First-principles data

Task: estimate the r2SCAN result for SrMg3Ga2 in C2/m.
Answer: interband contribution to ε_2 at 0.5 eV 47, interband contribution to ε_2 at 0.75 eV 38, interband contribution to ε_2 at 1 eV 31, interband contribution to ε_2 at 1.25 eV 31, interband contribution to ε_2 at 1.5 eV 24 and interband contribution to ε_2 at 2 eV 22

Q: What does PBE0 give for a La-on-Hf substitution (LaHf) in HfZrO4 (HZO) in Pc (compositionally ordered alloy) (remark: the host may rearrange around La_Hf(+1))?
A: The donor level (+1/0) above E_v is 0.98 eV.

Q: What does SOGGA give for KLuS2 in R-3m (on the lattice of KInS2)?
A: The computed minimum direct energy gap is 2.832 eV.

Q: What does r2SCAN give for Pd9Pt2Ag in P4/mmm?
A: The Pd 4d PDOS at E_F (states/eV/Pd atom) is 1.34, the Pt 5d PDOS at E_F (states/eV/Pt atom) is 1.59 and the Ag 4d PDOS at E_F (states/eV/Ag atom) is 0.16.